Calculated properties

Compound & Symmetry & Functional & E$_{form}$ [eV/atom] \\
\hline
monoclinic Ca2 Ge4 Nb3 & P2$_1$/c, No. 14 & r²SCAN & -0.6 \\